{"compound": "Ag1 S2 Sc1", "space_group": "R-3m, rhombohedral", "method": "r²SCAN shifted to the HSE06 gap", "RI (long-wavelength limit)": 2.68, "high-frequency relative permittivity": 7.17, "refractive index at 589 nm": 2.89, "long-wavelength Δn": 0.074, "Δn at 589 nm": 0.119, "direct absorption onset at α = 1 μm⁻¹ [eV]": 3.00}
{"compound": "K2BaCdBiSb", "space_group": "Pmc21", "method": "r²SCAN+rVV10 shifted to the HSE06 gap", "RI (long-wavelength limit)": 3.34, "high-frequency relative permittivity": 11.2, "refractive index at 589 nm": 3.90, "long-wavelength Δn": 0.318, "Δn at 589 nm": 0.509, "direct absorption onset at α = 1 μm⁻¹ [eV]": 0.53}
{"compound": "Al1 Cr1 S6 Sc2", "space_group": "R3, rhombohedral", "method": "r²SCAN shifted to the HSE06 gap", "RI (long-wavelength limit)": 2.72, "high-frequency relative permittivity": 7.41, "refractive index at 589 nm": 3.00, "long-wavelength Δn": 0.029, "Δn at 589 nm": 0.054, "direct absorption onset at α = 1 μm⁻¹ [eV]": 2.52}
{"compound": "Ca3NF3", "space_group": "Pm-3m", "method": "r²SCAN shifted to the HSE06 gap", "RI (long-wavelength limit)": 1.75, "high-frequency relative permittivity": 3.05, "refractive index at 589 nm": 1.80, "Abbe number": 17, "direct absorption onset at α = 1 μm⁻¹ [eV]": 3.45, "theoretical onset–gap separation (E_onset − E_gap) [eV]": 0.08}